Calculated properties

Compound  Space group  Method  Result
orthorhombic Mn2GaV2Se8  #44  r2SCAN  band center ε_3d − E_F of occupied V states -1.85 eV; per-atom electron population of the occupied Se(4p) states 4.6; band center ε_4p − E_F of occupied Se states -3.11 eV
orthorhombic LaBe3As3  #62  r2SCAN  band center ε_4p − E_F of occupied As states -3.06 eV
AgSbTe2  P4/mmm  r²SCAN+rVV10  band center ε_5s − E_F of occupied Te states -11.40 eV; per-atom electron population of the occupied Te(5p) states 4.4; band center ε_5p − E_F of occupied Te states -3.02 eV
orthorhombic Y3ScTe4  #65  r²SCAN+rVV10  band center ε_5p − E_F of occupied Te states -4.70 eV